the (1 0 $\bar{1}$) monoclinic Sr$_2$CaTeO$_6$ surface (P2$_1$/c, no. 14) (terminated by O over O) was studied in r2SCAN, where its outer atoms move out from slab middle (O) equals -0.29 Å.
Within r2SCAN+rVV10, the (10$\bar{1}$1) rhombohedral LaZnSbS surface (R$\bar{3}$m, no. 166) (terminated by Sb over Zn) is found to have an outer atoms move out from slab middle (Sb) of 0.17 Å.
the (1 1 0) triclinic AgB$_2$S$_4$O$_{16}$ surface (P$\bar{1}$, no. 2) (terminated by O over half a layer of O, S (out of SO), O (out of SO), half a layer of O, O, B, S, O and O) was studied in r2SCAN, where its outer atoms move out from slab middle (O) equals -0.37 Å.
Within r2SCAN, the (001) surface of WRu6Al5 (Cmmm) (ending in half a plane of Al over 3 Ru) is found to have an outer atoms move out from slab middle (Al) of -0.21 Å.
Within r2SCAN, the (0 0 1) monoclinic NiIr surface (C2/m, no. 12) (terminated by Ni over Ir) is found to have an outer atoms move out from slab middle (Ni) of -0.14 Å.
the (0001) NiAs-type iron monoantimonide surface (P6$_3$/mmc, no. 194) (terminated by half a layer of Fe over Sb) was studied in r2SCAN, where its outer atoms move out from slab middle (Fe) equals -0.18 Å.
The (010) surface of C10H8CdClN3O2 (P-1) (ending in Cl over 2 H) was studied in r2SCAN+rVV10, where its outer atoms move out from slab middle (Cl) equals -0.27 Å.